Task: estimate the MN15 result for KAlSe2 in No. 122 (at 2 GPa).
Answer: computed E_gap 5.04 eV

Q: What does r2SCAN+rVV10 give for C26H36NiO4P2 in No. 2?
A: The computed E_gap is 2.10 eV.

Q: What does rev-vdW-DF2 give for Ag8In3Sn in R3m?
A: The computed E_gap is 0.00 eV.

Task: estimate the HSEsol result for ordered Cd0.5Zn0.5CuO2 in No. 111 (remark: doubtful).
Answer: computed E_gap 2.13 eV

Q: What does DFT-HSE06 give for In2Ti3Se6 in No. 2?
A: The computed E_gap is 0.11 eV.

Task: estimate the DFT-HSE06 result for Co2Fe5Pd in No. 44.
Answer: computed E_gap 0.00 eV

Q: What does DFT-HSE06 give for ordered BaHf0.75Ti0.25O3 in No. 123?
A: The computed E_gap is 3.33 eV.

Q: What does DFT-HSE06 give for NbW2S4Se2 in No. 164?
A: The computed E_gap is 0.00 eV.